Simulation summary

amorphous Si66Al34 oxynitride with 35% N / r2SCAN+rVV10 (remark: a learned potential made the glass) / site-averaged Al Born charge 2.76 e / site-averaged N Born charge -2.16 e / site-averaged O Born charge -1.85 e / site-averaged Si Born charge 3.18 e
amorphous Hf79Ti21 oxide / r2SCAN+rVV10 (remark: a learned potential made the glass) / site-averaged Hf Born charge 5.12 e / site-averaged O Born charge -2.53 e / site-averaged Ti Born charge 4.82 e
amorphous Si79Ca21 oxynitride with 18% N / r2SCAN+rVV10 (remark: a learned potential made the glass) / site-averaged Ca Born charge 2.36 e / site-averaged N Born charge -2.04 e / site-averaged O Born charge -1.74 e / site-averaged Si Born charge 3.11 e
amorphous Ge24Te44S32 / r2SCAN+rVV10 (remark: a learned potential made the glass; the alloy has partly unmixed) / site-averaged Ge Born charge 2.61 e / site-averaged S Born charge -1.72 e / site-averaged Te Born charge -0.20 e
glassy Bi0.61Al0.32Ge0.07O1.53 / r2SCAN+rVV10 (remark: a learned potential made the glass) / site-averaged Al Born charge 2.78 e / site-averaged Bi Born charge 3.89 e / site-averaged Ge Born charge 3.39 e / site-averaged O Born charge -2.28 e
glassy Hf0.36Zr0.28Y0.2Sc0.16O1.82 / r2SCAN+rVV10 (remark: a learned potential made the glass) / site-averaged Hf Born charge 4.92 e / site-averaged O Born charge -2.50 e / site-averaged Sc Born charge 3.77 e / site-averaged Y Born charge 3.89 e / site-averaged Zr Born charge 5.04 e
amorphous Ta31Hf28Ti21Ge20 oxide / r2SCAN+rVV10 (remark: a learned potential made the glass) / site-averaged Ge Born charge 3.91 e / site-averaged Hf Born charge 5.07 e / site-averaged O Born charge -2.33 e / site-averaged Ta Born charge 5.82 e / site-averaged Ti Born charge 4.85 e
glassy Ge0.5Pb0.5O1.5 / r2SCAN+rVV10 (remark: a learned potential made the glass) / site-averaged Ge Born charge 3.42 e / site-averaged O Born charge -2.11 e / site-averaged Pb Born charge 2.92 e
amorphous Hf oxynitride with 35% N / r2SCAN+rVV10 (remark: a learned potential made the glass) / site-averaged Hf Born charge 4.91 e / site-averaged N Born charge -3.25 e / site-averaged O Born charge -2.69 e
amorphous Al51Mg49 oxide / r2SCAN+rVV10 (remark: a learned potential made the glass) / site-averaged Al Born charge 2.59 e / site-averaged Mg Born charge 1.99 e / site-averaged O Born charge -1.83 e
glassy Te0.47Ge0.21As0.18Se0.14 / r2SCAN+rVV10 (remark: a learned potential made the glass) / site-averaged As Born charge 0.75 e / site-averaged Ge Born charge 2.21 e / site-averaged Se Born charge -1.75 e / site-averaged Te Born charge -0.75 e
glassy Hf0.47Zr0.4Ti0.13Ox / r2SCAN+rVV10 (remark: a learned potential made the glass) / site-averaged Hf Born charge 5.18 e / site-averaged O Born charge -2.58 e / site-averaged Ti Born charge 4.89 e / site-averaged Zr Born charge 5.20 e
glassy S0.54Ge0.32Sn0.14 / r2SCAN+rVV10 (remark: a learned potential made the glass) / site-averaged Ge Born charge 2.41 e / site-averaged S Born charge -2.24 e / site-averaged Sn Born charge 3.16 e
glassy silicon oxynitride (SiO0.396N1.07) / r2SCAN+rVV10 (remark: a learned potential made the glass) / site-averaged N Born charge -2.34 e / site-averaged O Born charge -1.95 e / site-averaged Si Born charge 3.27 e
amorphous Ge5S71Se24 / r2SCAN+rVV10 (remark: a learned potential made the glass) / site-averaged Ge Born charge 2.35 e / site-averaged S Born charge -0.20 e / site-averaged Se Born charge 0.09 e
a-Ti-La-Nb-O (cation ratio Ti:La:Nb = 48:32:20) / r2SCAN+rVV10 (remark: a learned potential made the glass) / site-averaged La Born charge 4.48 e / site-averaged Nb Born charge 5.90 e / site-averaged O Born charge -2.53 e / site-averaged Ti Born charge 4.77 e
glassy As0.43Se0.39Sb0.18 / r2SCAN+rVV10 (remark: a learned potential made the glass) / site-averaged As Born charge 0.42 e / site-averaged Sb Born charge 2.79 e / site-averaged Se Born charge -1.78 e
glassy Se0.5Si0.39Te0.11 / r2SCAN+rVV10 (remark: a learned potential made the glass) / site-averaged Se Born charge -1.23 e / site-averaged Si Born charge 1.80 e / site-averaged Te Born charge -0.80 e
glassy Zr0.47Ti0.31Hf0.11Mg0.11O1.89 / r2SCAN+rVV10 (remark: a learned potential made the glass) / site-averaged Hf Born charge 5.18 e / site-averaged Mg Born charge 2.28 e / site-averaged O Born charge -2.54 e / site-averaged Ti Born charge 4.85 e / site-averaged Zr Born charge 5.30 e
amorphous Si56Al38Ca6 oxide / r2SCAN+rVV10 (remark: a learned potential made the glass) / site-averaged Al Born charge 2.65 e / site-averaged Ca Born charge 2.33 e / site-averaged O Born charge -1.66 e / site-averaged Si Born charge 3.14 e
glassy Se0.73Sn0.15Ge0.12 / r2SCAN+rVV10 (remark: a learned potential made the glass) / site-averaged Ge Born charge 2.47 e / site-averaged Se Born charge -1.00 e / site-averaged Sn Born charge 2.91 e
glassy Ge0.48Se0.4Te0.12 / r2SCAN+rVV10 (remark: a learned potential made the glass) / site-averaged Ge Born charge 2.14 e / site-averaged Se Born charge -2.04 e / site-averaged Te Born charge -1.72 e
glassy Si0.53Al0.4Zr0.07O1.8 / r2SCAN+rVV10 (remark: a learned potential made the glass) / site-averaged Al Born charge 2.76 e / site-averaged O Born charge -1.72 e / site-averaged Si Born charge 3.19 e / site-averaged Zr Born charge 4.19 e
glassy Al0.54La0.46Ox / r2SCAN+rVV10 (remark: a learned potential made the glass) / site-averaged Al Born charge 2.66 e / site-averaged La Born charge 3.99 e / site-averaged O Born charge -2.18 e
glassy Ga0.52Ge0.28Si0.2O1.74 / r2SCAN+rVV10 (remark: a learned potential made the glass) / site-averaged Ga Born charge 2.89 e / site-averaged Ge Born charge 3.34 e / site-averaged O Born charge -1.78 e / site-averaged Si Born charge 3.28 e
glassy Se0.52As0.39Te0.09 / r2SCAN+rVV10 (remark: a learned potential made the glass) / site-averaged As Born charge 1.67 e / site-averaged Se Born charge -1.23 e / site-averaged Te Born charge -0.06 e
Al0.43Si0.21Hf0.18Ta0.18O1.875 glass / r2SCAN+rVV10 (remark: a learned potential made the glass) / site-averaged Al Born charge 2.96 e / site-averaged Hf Born charge 4.69 e / site-averaged O Born charge -2.00 e / site-averaged Si Born charge 3.40 e / site-averaged Ta Born charge 5.08 e
amorphous Hf68Si32 oxide / r2SCAN+rVV10 (remark: a learned potential made the glass) / site-averaged Hf Born charge 4.82 e / site-averaged O Born charge -2.19 e / site-averaged Si Born charge 3.52 e